Simulation summary

Q: What does DFT (r2SCAN) give for Ta$_{3}$Ru$_{3}$Pd$_{2}$ (space group #47)?
A: The unit cell volume (8 atoms) is 123.0 Å³ and the volume per atom is 15.38 Å³.

Task: estimate the DFT-PBEsol result for Zr2VCr (space group R-3m).
Answer: unit cell volume (hexagonal axes, 24 atoms) 414.1 Å³

Task: estimate the PBEsol+D3(BJ) result for ZnPbPAs (space group #156).
Answer: unit cell volume (Z = 1) 95.03 Å³

Task: estimate the r2SCAN+rVV10 result for Mg$_{2}$GeSiN$_{4}$ (space group #31).
Answer: unit cell volume 177.0 Å³ and number of atoms in the cell 16

Q: What does DFT (r2SCAN) give for KCl$_{2}$ (space group #12)?
A: The unit cell volume (Z = 4) is 385.6 Å³ and the volume per atom is 32.13 Å³.

Task: estimate the DFT (r2SCAN) result for Lu$_{5}$Ge$_{3}$C (space group #193).
Answer: unit cell volume 368.8 Å³ and number of atoms in the cell 18

Task: estimate the DFT (LDA) result for Ge3Si3Sb8 (space group Pm).
Answer: unit cell volume 445.7 Å³, number of formula units Z 1 and volume per atom 31.83 Å³

Q: What does DFT-PBEsol give for LaIrSb (space group #109)?
A: The unit cell volume (12 atoms) is 293.6 Å³ and the volume per atom is 24.47 Å³.

Task: estimate the DFT-PBEsol result for PtHg2 (space group P4/mmm).
Answer: unit cell volume 65.93 Å³, number of formula units Z 1 and volume per atom 21.98 Å³

Q: What does DFT (r2SCAN) give for CsIClF (space group #99)?
A: The unit cell volume is 139.2 Å³ and the number of formula units Z is 1.

Task: estimate the PET-OMat-S (machine-learned potential) result for TiMoN2 (space group P3m1).
Answer: unit cell volume (Z = 4) 159.2 Å³ and volume per atom 9.951 Å³

Task: estimate the DFT (r2SCAN) result for Sr5Pt2Zn5 (space group Cmcm).
Answer: unit cell volume (Z = 4) 1274 Å³